Computed values

[r2SCAN+U] bixbyite Ni2O3: EFG tensor eigenvalue Vzz for O = 4.60 ×10²¹ V/m², oxygen electric field gradient (EFG) asymmetry parameter = 0.66, size of the O NMR quadrupolar coupling CQ = 2.85 MHz, O NQR frequency ν_NQR (highest line) = 0.796 MHz
[r2SCAN+rVV10 with HSE06 band edges] SrO (100) deposited on KMgF3 (100): hole barrier from SrO into KMgF3 = 3.75 eV, electron barrier from KMgF3 into SrO = -1.27 eV
[GGA-PBEsol] tetragonal SiTe4Zn2 (#121) (remark: without LO-TO splitting): highest-frequency Γ mode without LO–TO splitting = 352 cm^-1
[r2SCAN meta-GGA] monoclinic BeH4KLi (#11): ΔE_hull = 10 meV per atom, cohesive energy = 2.58 eV atom⁻¹, calculated density = 1.25 g/cm^3
[GGA-PBEsol] tetragonal I3Li2Tl (#115), pressurized to 3 GPa: lowest Γ-point phonon frequency excluding acoustic modes (imaginary reported as negative) = 15.86 cm^-1, average ε∞ = 4.926, long-wavelength refractive index n∞ averaged over polarisation directions = 2.220, linear birefringence (e-ray index minus o-ray index) = -0.107
[MACE-MPA-0 (machine-learned potential)] L12 MnPd3: formation energy = -0.3 eV atom⁻¹
[r2SCAN meta-GGA] tetragonal RuSi2V5 (#115) (remark: metallic, and in good metals electrons carry most of the heat): carrier thermal conductivity at room temperature according to the Wiedemann–Franz law = 15 W/m-K, B/G ratio = 1.65, longitudinal wave velocity = 7.85 km s⁻¹, shear-wave speed cs = 4.55 km s⁻¹, average acoustic velocity = 5.05 km s⁻¹, T_Debye = 644 K, κph,min = 1.7 W/m-K
[r2SCAN meta-GGA] tetragonal Nb4Ni5Sn5 (#82): bulk modulus B = 138 GPa
[r2SCAN+rVV10] monoclinic Pd(NO3)2·2H2O (#14): number of 4d electrons per palladium atom in filled states = 8.6, mean energy of the filled palladium 4d states measured from the valence band edge = -1.45 eV, number of 2p electrons per nitrogen atom in filled states = 1.8, mean energy of the filled nitrogen 2p states measured from the valence band edge = -8.66 eV, number of 1s electrons per hydrogen atom in filled states = 0.4, mean energy of the filled hydrogen 1s states measured from the valence band edge = -8.27 eV
[r2SCAN meta-GGA] tetragonal Au3SnSr (#107): reflectance at 450 nm = 55 %, reflectance at 550 nm = 70 %, reflectance at 633 nm = 67 %, reflectance at 650 nm = 67 %
[GGA-PBEsol] hexagonal AgAl2HgO4 (#187), lattice parameters set to AgAuAl2O4 values: density of electronic states g(E) within roughly 0.2 eV on either side of the Fermi level = 0.384 states/eV per atom
[HSE06 hybrid DFT] ScZr3 (Pmm2), on the lattice of YZr3 (remark: doubtful: the average over energy may be far from the value at the Fermi level itself, and can even change the other way): density of electronic states g(E) within roughly 0.2 eV on either side of the Fermi level = 0.612 states/eV per atom, average vF = 3.598 10⁵ m/s
[r2SCAN meta-GGA] Li2Ba2UN4 (C2/m): shortest Li–N bond length = 1.97 Å, shortest U–N bond length = 2.12 Å, shortest Li–Ba bond length = 2.82 Å
[r2SCAN meta-GGA] TiSnAs (P4/nmm): modulus of rigidity = 38.8 GPa, modulus of elasticity in tension = 96.6 GPa, Poisson's coefficient ν = 0.24, calculated density = 6.38 g/cm^3, incompressibility K = 61.1 GPa, universal anisotropy index A^U = 0.61
[AM05] orthorhombic FeNbTa (#74): density of electronic states g(E) within roughly 0.2 eV on either side of the Fermi level = 1.079 states/eV per atom
[r2SCAN meta-GGA] type-II clathrate Si (#227): density of states effective mass for electrons = 2.0 m_e, effective DOS Nc (T = 300 K) = 7.4e+19 cm^-3, energy difference between the first and second conduction bands = 0.00 eV, effective hole mass = 0.59 m_e, valence-band density-of-states effective mass = 1.9 m_e, valence band effective density of states Nv at room temperature = 6.6e+19 cm^-3 [experiment: Si (phase not stated): hole mass 0.16 m_e (lowest hole mass)]
[r2SCAN+rVV10] triclinic AlGaSe3TeZn (#1): elastic stiffness C44 = 37.3 GPa, elastic stiffness C55 = 37.3 GPa, elastic stiffness C66 = 35.8 GPa, elastic stiffness C14 = 0.7 GPa, elastic stiffness C15 = -4.0 GPa, elastic stiffness C16 = 3.7 GPa
[GGA-PBEsol] ScBiO3 (Cc), +1.5% biaxial strain in the (001) plane (remark: without LO-TO splitting): highest-frequency Γ mode without LO–TO splitting = 645 cm^-1
[r2SCAN meta-GGA] orthorhombic CGeRu2Y (#63): lattice parameter a = 3.866 Å, unit cell dimension b = 11.09 Å, lattice parameter c = 7.256 Å
[r2SCAN meta-GGA] orthorhombic GeNiZr (#62): mean free path above which phonons carry half of the heat at room temperature (Boltzmann transport, r²SCAN) = 38.1 nm, τ_4ph⁻¹/τ_tot⁻¹ for heat-carrying modes (r2SCAN-BTE, T = 300 K) = 5.1 %, relative increase in r²SCAN κ_lat at room temperature on removing phonon-isotope scattering = 5.8 %
[r2SCAN meta-GGA] Zr2Pd2InBi (I-42d): density of states effective mass for electrons = 1.3 m_e, effective DOS Nc (T = 300 K) = 3.8e+19 cm^-3, energy difference between the first and second conduction bands = 0.00 eV, effective hole mass = 0.92 m_e, valence-band density-of-states effective mass = 2.6 m_e, valence band effective density of states Nv at room temperature = 1.1e+20 cm^-3
[r2SCAN meta-GGA] Sr4Cu2WMoO12 (P4/m), at 300 K: median mean free path of heat-carrying phonons = 8.6 nm, thermal-conductivity-weighted median phonon group velocity = 2.5 km s⁻¹, thermal-conductivity-weighted median phonon lifetime = 3.4 ps
[r2SCAN meta-GGA] tetragonal AgAl4GaS8 (#111): average Bader volume of Ag = 22.8 Å^3, average Bader volume of Ga = 12.4 Å^3, average Bader volume of Al = 5.3 Å^3, average Bader volume of S = 30.9 Å^3
[r2SCAN + spin-orbit coupling] orthorhombic O8SnTi3 (#71), p-type conduction: thermoelectric power at 600 K and a carrier density of 1e+18 cm⁻³ = 668 μV K⁻¹, thermoelectric power at 600 K and a carrier density of 1e+19 cm⁻³ = 470 μV K⁻¹, thermoelectric power at 600 K and a carrier density of 1e+20 cm⁻³ = 275 μV K⁻¹, thermoelectric power at 600 K and a carrier density of 1e+21 cm⁻³ = 105 μV K⁻¹